Calculated properties

crystal	space group	case	functional	mixing energy [meV/atom]	mixing enthalpy interaction parameter [eV per shared site]	mass density [g/cc]	departure of the cell volume from Vegard's law (positive if larger) [%]
Zr0.267Ti0.733C	Fm-3m	random solid solution	r2SCAN	64.1	0.655	5.41	0.9